tetragonal Sc-Ru-Pd compound Sc₂RuPd (space group P4/mmm, #123); r²SCAN; unit cell volume: 67.92 Å³; number of atoms in the cell: 4